DFT results

crystal, symmetry, case, method, Seebeck coefficient S at room temperature and doping concentration 1e+18 cm⁻³ [μV K⁻¹], Seebeck coefficient S at room temperature and doping concentration 1e+19 cm⁻³ [μV K⁻¹], Seebeck coefficient S at room temperature and doping concentration 1e+20 cm⁻³ [μV K⁻¹], Seebeck coefficient S at room temperature and doping concentration 1e+21 cm⁻³ [μV K⁻¹]
BeN2Sn, No. 33, valence-band holes, HSE06 + SOC, 500, 306, 142, 71
Ca5Ge2N6, No. 15, valence-band holes, HSE06 + SOC, 613, 415, 221, 64